DFT results

Task: estimate the r2SCAN with HSE06 band edges result for La on Ca's site in CaBi2O4 (space group C2/c) (site 8f at 0.05 0.1 0.42, in the growth that favours it most).
Answer: formation energy with Fermi level in mid gap -0.38 eV